Calculated properties

Compound & Space group & System & lab value & Functional & Remark & Result \\
\hline
TlSe-type InS$_2$Tl & - & - & - & r2SCAN meta-GGA & - & mass density 6.09 g/cm3; formation energy ΔE$_{cp}$ relative to the most competing phases 18 meV atom⁻¹; cohesion energy 3.28 eV per atom \\
ordered Sc$_{0.5}$In$_{0.5}$N & P3m1 & - & - & DFT (PBEsol) & - & min. optical phonon freq. at Γ (imag. as negative) 77.95 cm-1 \\
BiAsO4 & I41/a & - & density = 7.64 g/cm³ (tetrarooseveltite, scheelite type, from X-ray cell) & HSE06 hybrid DFT & - & calculated minimum direct band gap 4.59 eV; calculated band-gap energy (incl. SOC) 3.87 eV; mass density 7.63 g/cm3; formation energy ΔE$_{cp}$ relative to the most competing phases 17 meV atom⁻¹ \\
BLaRh$_3$ & Pm$\bar{3}$m & - & - & r2SCAN meta-GGA & - & 58.4 nm reflectivity calculated with time-dependent DFT 16.4 %; 30.4 nm reflectivity calculated with time-dependent DFT 2.11 %; absorption length at 58.4 nm (TDDFT) 5.4 nm; absorption length at 30.4 nm (TDDFT) 15.6 nm \\
PbZn$_2$ & Fm$\bar{3}$m & - & - & WC & without LO-TO splitting & highest optical phonon frequency at Γ 129 cm-1 \\
SrAcTl2 & Amm2 & - & - & DFT (PBEsol) & - & logarithmic average phonon frequency ω$_{log}$ 4.4 meV; defect-free London length λ$_L$ 91 nm; coherence length ξ of the defect-free superconductor 153 nm; superconducting gap anisotropy on the Fermi surface 80 %; electron–phonon coupling constant times mean square phonon energy 28 meV² \\
Hf$_4$InS$_8$ & F$\bar{4}$3m & - & - & DFT (PBE) & - & mass density 6.00 g/cm3; formation energy ΔE$_{cp}$ relative to the most competing phases 102 meV atom⁻¹; cohesion energy 5.39 eV per atom; electronic DOS g(E$_F$) 0.54 per eV per atom \\
rock-salt HfN & - & - & - & rev-vdW-DF2 & without LO-TO splitting & highest optical phonon frequency at Γ 502 cm-1 \\
C15 Laves phase BaPd$_2$ & - & biaxial ε$_∥$ = +2.4%, (001) plane & - & PBE+rVV10L & doubtful & density of states N(E) averaged over approximately E$_F$ ± 0.2 eV 0.226 states/eV per atom \\
Ag2Te & P21/m & - & Ag2Te (P21/c): band gap = 0.06 eV & DFT (PBE) & - & calculated bandgap 2.49 eV \\
Lu$_2$O$_6$RbTa & P2$_1$ & - & - & DFT (PBEsol) & - & cell volume per atom 13.2 Å3/atom \\
HfN$_4$V$_3$ & P4/mmm & with the lattice vectors of HfTi$_3$N$_4$ & - & r2SCAN meta-GGA & - & net magnetization 0.62 Bohr magnetons per atom \\